Calculated properties

* YZnInS3 in Cmcm: r2SCAN shifted to the HSE06 gap refractive index at long wavelengths 2.53, electronic permittivity 6.39, refractive index at 589 nm 2.72, birefringence at long wavelengths 0.053, birefringence at 589 nm 0.064, onset of direct absorption at 1 per μm 2.90 eV
* spinel ZnCr2S4: vdW-DF3-opt2 lattice constant a 9.932 Å [lab value: a = 9.974 Å (kalininite)]
* Na2Ti(BO3)2 in C2/m: r2SCAN volume 10.2 Å³ per atom
* Rb2KScF6 in P21/c: r2SCAN with spin–orbit coupling r2SCAN gap with the coupling 7.61 eV
* In5AlN3As3 in Cm, No. 8, neutral indium vacancy (VIn) (site 2 of 5), 36-site supercell: PBEsol density of states within about 0.4 eV of the Fermi level 0.226 states/eV per atom
* Ag2InGaSe2Te2 in C2, No. 5: PET-OMAD-S+D3(BJ) (machine-learned potential) volume 27.5 Å³ per atom
* Sr7Ag24BeF48 in Cm, No. 8: HSE06 calculated band gap 0.49 eV
* Ga3BP4 in I-42m, No. 121, pressure: 12 GPa: PBEsol+D3(BJ) hole mass (harmonic mean over directions) 0.263 m_e
* CaZrO3 in R-3c, No. 167, using the SrZrO3 cell parameters: M05-2X calculated band gap 8.59 eV
* BaCoC2O6 in R-3m: PBEsol+DMFT largest lasting moment of a d shell in the paramagnet 2.856 μB, largest instantaneous moment of a d shell 2.881 μB
* amorphous In34.4Zn7O58.6: r2SCAN+rVV10 (remark: a learned potential made the glass) density 6.691 g/cm³, Young's modulus 108.835 GPa, mean coordination of the cations 5.366, mean bond length 2.135 Å, formation energy -1.736 eV/atom
* Sc2PtSn in Fm-3m: r2SCAN+rVV10 bulk modulus 110 GPa
* magnetite (Fe3O4): r2SCAN+rVV10 net moment 0.57 μB per atom [lab value: saturation moment per atom 0.586 μB (inverse spinel, low temperature)]
* CaMn2O4 marokite: r2SCAN+D3 (remark: in its own antiferromagnetic order) net moment 0.00 μB per atom
* Cs2SeCl6 in Fm-3m, No. 225, T = 300 K: r2SCAN+rVV10 median free path (heat carriers) 8.5 nm, median speed (heat carriers) 1.6 km/s, median lifetime (heat carriers) 5.0 ps
* YS2 in P21/c: r2SCAN elastic constant (C44) 62.9 GPa, elastic constant (C55) 37.9 GPa, elastic constant (C66) 42.3 GPa, elastic constant (C15) 0.0 GPa, elastic constant (C25) 3.6 GPa, elastic constant (C35) 8.0 GPa
* Co2Sn3 in P-4c2, No. 116: PBEsol volume 17.5 Å³ per atom
* Y3RuGa in Fmmm, No. 69: r2SCAN unscreened plasma energy of free electrons 2.92 eV, least unscreened plasma energy over polarisations 2.80 eV, lowest plasmon 12.86 eV, sunlight absorbed by an opaque piece 44 %, daylight through a 10 nm film 24 %, width of hyperbolic range 0.00 eV
* MgBeSi2As4 in I-4, No. 82, T = 300 K: r2SCAN frequency below which heat is carried (50%) 63 cm-1, frequency below which heat is carried (90%) 130 cm-1
* YbH4N2 in I41/amd, No. 141: MACE-MPA-0 (machine-learned potential) energy of formation -0.75 eV per atom
* Ti2WPd in Fm-3m, No. 225, (221) facet: r2SCAN surface energy 2.59 J/m²
* calcite CaCO3: vdW-DF2 elastic constant C33 85.4 GPa, elastic constant C44 34.1 GPa, elastic constant C66 47.1 GPa [lab value: C33 80.1 GPa (calcite, single crystal, 298 K), C44 33.5 GPa (calcite), C66 43.3 GPa (calcite, single crystal)]
* Mo2SiO7 in P21, No. 4: r2SCAN+rVV10 volume 12.9 Å³ per atom
* NiAu2Zn in Fm-3m, No. 225: r2SCAN states at Fermi level with spin-orbit coupling 0.45 per eV per atom
* Pt2Te in P63/mmc, No. 194: PBEsol with spin–orbit coupling phonon energy below which half of the resistivity at 77 K lies 9.5 meV
* SrLaCuTe3 in Cmcm, No. 63: r2SCAN+rVV10 shifted to the HSE06 gap refractive index at 589 nm (along a) 3.25, refractive index at 589 nm (along b) 3.29, refractive index at 589 nm (along c) 3.31
* CoAuS2 in P63/mmc, No. 194, T = 600 K: r2SCAN lattice thermal conductivity within one 100 nm grain (a) 11 W/(m K), lattice thermal conductivity within one 100 nm grain (b) 11 W/(m K), lattice thermal conductivity within one 100 nm grain (c) 6.8 W/(m K)
* Y5Rh4Ir in P4/mmm, No. 123: r2SCAN mean Bader charge (Y) 1.63 e, mean Bader charge (Rh) -1.58 e, mean Bader charge (Ir) -1.81 e
* β-Si3N4, pair made of a silicon-on-nitrogen antisite defect and carbon incorporated on the nitrogen sublattice (SiN–CN): HSE06 binding energy (positive if they attract) (Fermi level at mid-gap) 2.42 eV, binding energy (positive if they attract) (Fermi level at the conduction band's bottom) -0.23 eV, binding energy (positive if they attract) (between neutral defects) 4.04 eV
* DyCuSn in P63/mmc, No. 194: r2SCAN with spin–orbit coupling (remark: The undoped crystal's own electrons and holes change the coefficient by 10 μV/K or more up to 10²¹ per cm³ at 300 K, up to 10²¹ at 600 K and up to 10²¹ at 900 K, and the second set's often at heavier doping and lower temperature too. Those values, of which some even have their sign reversed, hang on the overlap, and on giving electrons and holes the same relaxation time. r2SCAN can close a real gap. In the DFT code and without spin-orbit coupling, HSE06 gives these bands no gap) undoped Seebeck coefficient (300 K) -3 μV/K, undoped Seebeck coefficient (600 K) -7 μV/K, undoped Seebeck coefficient (900 K) -11 μV/K
* LaPaN2Se in I4mm, No. 107: r2SCAN mean electron mass 1.70 electron masses
* Mg4PdAgAu2 in R-3m: r2SCAN permittivity at 633 nm (ε1) -15, permittivity at 633 nm (ε2) 14